Computed values

| Crystal | Space group | Case | Method | Remark | Result |
|---|---|---|---|---|---|
| LaBO3 | P-1 | - | DFT (r2SCAN) | - | CBM effective mass 14.00 m0 |
| Co2AlSi | Fm-3m | -0.8% biaxial strain in the (110) plane | DFT (r2SCAN) | without LO-TO splitting | top zone-centre optical mode 389 cm-1 |
| Co2Ga3 | P-3m1 | - | DFT (r2SCAN) | - | transport spin polarisation P_t (negative for minority spin) 43 %; ω_p,min over all directions 4.10 eV; maximum directional plasma frequency ω_p,max 5.04 eV; ρ × λ 11.0 10⁻¹⁶ Ω m²; best-axis ρλ product 9.6 10⁻¹⁶ Ω m²; ρλ figure of merit along the least favorable axis 15.3 10⁻¹⁶ Ω m² |
| Cr3Ni5 | Cmmm | - | DFT (r2SCAN) | - | calculated E_gap 0.00 eV |
| Sc2Ru2Si2C | C2/m | - | DFT (r2SCAN) | - | Re(ε) at 633 nm 6.5; ε_2 at 633 nm 20 |
| Ba2LaRuO6 | R-3 | - | DFT (r2SCAN) | - | V_zz(O) 4.72 ×10²¹ V/m²; EFG asymmetry (O) 0.18; O quadrupolar coupling magnitude 2.92 MHz; highest nuclear quadrupole resonance frequency of oxygen 0.870 MHz |
| La2Mn3Pd9P4Te3 | P-6 | - | DFT (PBEsol) | - | net magnetization 0.00 μB/atom |
| Tl2TcBr2F4 | C2/m | - | r2SCAN+rVV10 | - | Tc–F nearest-neighbor distance 1.94 Å; Tc–Br nearest-neighbor distance 2.53 Å; Tl–F nearest-neighbor distance 2.81 Å |